DFT results

## KYO2 (R-3m), temperature: 300, grain: 20
Boltzmann equation in PET-MAD, on a structure that the potential relaxed and DFT didn't results
ratio of coherences' conductivity κC to total lattice thermal conductivity at room temperature (Boltzmann equation, machine-learned force field): 3 %
MLIP-BTE ratio of four-phonon to total scattering for heat-conducting modes at room temperature: 13 %
Λ50 at room temperature (phonon BTE, MLIP): 12.2 nm
orientationally averaged lattice thermal conductivity κ_lat with grain-boundary scattering (d = 20 nm, T = 300 K, ML potential, BTE): 3.96 W/(m K)

## Sb2O3 (C2/m), temperature: 300
Boltzmann equation in PET-MAD, on a structure that the potential relaxed and DFT didn't results
ratio of coherences' conductivity κC to total lattice thermal conductivity at room temperature (Boltzmann equation, machine-learned force field): 7 %
MLIP-BTE ratio of four-phonon to total scattering for heat-conducting modes at room temperature: 9 %
Λ50 at room temperature (phonon BTE, MLIP): 14.6 nm

## Rb2AgSb (Cmcm), temperature: 300
Boltzmann equation in PET-MAD, on a structure that the potential relaxed and DFT didn't results
ratio of coherences' conductivity κC to total lattice thermal conductivity at room temperature (Boltzmann equation, machine-learned force field): 16 %
MLIP-BTE ratio of four-phonon to total scattering for heat-conducting modes at room temperature: 22 %
Λ50 at room temperature (phonon BTE, MLIP): 9.9 nm

## LiCo2AuO4 (P-3m1), temperature: 300
Boltzmann equation in PET-MAD, on a structure that the potential relaxed and DFT didn't results
ratio of coherences' conductivity κC to total lattice thermal conductivity at room temperature (Boltzmann equation, machine-learned force field): 1 %
MLIP-BTE ratio of four-phonon to total scattering for heat-conducting modes at room temperature: 10 %
Λ50 at room temperature (phonon BTE, MLIP): 32.4 nm

## CuAlS2 (I-42d), temperature: 300
Boltzmann equation in PET-MAD, on a structure that the potential relaxed and DFT didn't results
ratio of coherences' conductivity κC to total lattice thermal conductivity at room temperature (Boltzmann equation, machine-learned force field): 3 %
MLIP-BTE ratio of four-phonon to total scattering for heat-conducting modes at room temperature: 20 %
Λ50 at room temperature (phonon BTE, MLIP): 185.7 nm

## half-Heusler NbRuSb, temperature: 300
Boltzmann equation in PET-OMat, on a structure that the potential relaxed and DFT didn't results
ratio of coherences' conductivity κC to total lattice thermal conductivity at room temperature (Boltzmann equation, machine-learned force field): 0.0 %
MLIP-BTE ratio of four-phonon to total scattering for heat-conducting modes at room temperature: 4 %
Λ50 at room temperature (phonon BTE, MLIP): 61.1 nm

## OsP2 (Pnnm), temperature: 300
Boltzmann equation in PET-MAD, on a structure that the potential relaxed and DFT didn't results
ratio of coherences' conductivity κC to total lattice thermal conductivity at room temperature (Boltzmann equation, machine-learned force field): 0.0 %
MLIP-BTE ratio of four-phonon to total scattering for heat-conducting modes at room temperature: 2 %
Λ50 at room temperature (phonon BTE, MLIP): 174.7 nm

## Y2O3 (R-3c), temperature: 300
Boltzmann equation in PET-MAD, on a structure that the potential relaxed and DFT didn't results
ratio of coherences' conductivity κC to total lattice thermal conductivity at room temperature (Boltzmann equation, machine-learned force field): 2 %
MLIP-BTE ratio of four-phonon to total scattering for heat-conducting modes at room temperature: 4 %
Λ50 at room temperature (phonon BTE, MLIP): 84.6 nm

## LiTcN2 (P63/mmc), temperature: 300
Boltzmann equation in PET-MAD, on a structure that the potential relaxed and DFT didn't results
ratio of coherences' conductivity κC to total lattice thermal conductivity at room temperature (Boltzmann equation, machine-learned force field): 1 %
MLIP-BTE ratio of four-phonon to total scattering for heat-conducting modes at room temperature: 17 %
Λ50 at room temperature (phonon BTE, MLIP): 29.1 nm

## YAlTe3 (R3m), temperature: 300
Boltzmann equation in PET-MAD, on a structure that the potential relaxed and DFT didn't results
ratio of coherences' conductivity κC to total lattice thermal conductivity at room temperature (Boltzmann equation, machine-learned force field): 0.0 %
MLIP-BTE ratio of four-phonon to total scattering for heat-conducting modes at room temperature: 7 %
Λ50 at room temperature (phonon BTE, MLIP): 65.6 nm

## BaSc2Si2O8 (R-3), temperature: 300
Boltzmann equation in PET-MAD, on a structure that the potential relaxed and DFT didn't results
ratio of coherences' conductivity κC to total lattice thermal conductivity at room temperature (Boltzmann equation, machine-learned force field): 21 %
MLIP-BTE ratio of four-phonon to total scattering for heat-conducting modes at room temperature: 13 %
Λ50 at room temperature (phonon BTE, MLIP): 2.3 nm

## Sc2GaO3(BO3) (P21/m), temperature: 300
Boltzmann equation in PET-MAD, on a structure that the potential relaxed and DFT didn't results
ratio of coherences' conductivity κC to total lattice thermal conductivity at room temperature (Boltzmann equation, machine-learned force field): 3 %
MLIP-BTE ratio of four-phonon to total scattering for heat-conducting modes at room temperature: 4 %
Λ50 at room temperature (phonon BTE, MLIP): 30.7 nm

## Rb2SiSe3 (C2/m), temperature: 300
Boltzmann equation in PET-MAD, on a structure that the potential relaxed and DFT didn't results
ratio of coherences' conductivity κC to total lattice thermal conductivity at room temperature (Boltzmann equation, machine-learned force field): 29 %
MLIP-BTE ratio of four-phonon to total scattering for heat-conducting modes at room temperature: 18 %
Λ50 at room temperature (phonon BTE, MLIP): 4.1 nm

## TlBa2TaO6 (I4/m), temperature: 300
Boltzmann equation in PET-MAD, on a structure that the potential relaxed and DFT didn't results
ratio of coherences' conductivity κC to total lattice thermal conductivity at room temperature (Boltzmann equation, machine-learned force field): 23 %
MLIP-BTE ratio of four-phonon to total scattering for heat-conducting modes at room temperature: 15 %
Λ50 at room temperature (phonon BTE, MLIP): 2.5 nm

## GaRhO3 (P63/mmc), temperature: 300, grain: 20
Boltzmann equation in PET-MAD, on a structure that the potential relaxed and DFT didn't results
ratio of coherences' conductivity κC to total lattice thermal conductivity at room temperature (Boltzmann equation, machine-learned force field): 0.0 %
MLIP-BTE ratio of four-phonon to total scattering for heat-conducting modes at room temperature: 4 %
Λ50 at room temperature (phonon BTE, MLIP): 117.5 nm
orientationally averaged lattice thermal conductivity κ_lat with grain-boundary scattering (d = 20 nm, T = 300 K, ML potential, BTE): 12.68 W/(m K)